Simulation summary

GaAl3BAs5 (space group R3m), (11-20) surface, 7.8 Å film by PBEsol => surface energy γ 0.64 J/m²
As4 B2 Ge1 O13 Si1 (1-10) surface (space group P1) by r²SCAN => surface energy γ 0.29 J/m²
SnI2 (space group P-3m1), (01-12) surface by r²SCAN+rVV10 => surface energy γ 0.18 J/m²
cobalt oxide hydroxide (110) surface (space group Pbcn), NM calculation by r²SCAN+rVV10 => surface energy γ 1.81 J/m²
F8 Mg1 Y2 (110) surface (space group C2/m), 11.0 Å thick layer by PBEsol => surface energy γ 1.05 J/m²
Ga1 Nb1 O6 Pb2 (02-21) surface (space group R3) by r²SCAN => surface energy γ 0.88 J/m²
Ga1 H1 Rb1 Sb1 (11-20) surface (space group P3m1), 4.4 Å thick layer by PET-OMAD-S (machine-learned potential) => surface energy γ 0.37 J/m²
Pu (space group Fddd), (010) surface, 4.1 Å film by PBEsol => surface energy γ 2.48 J/m²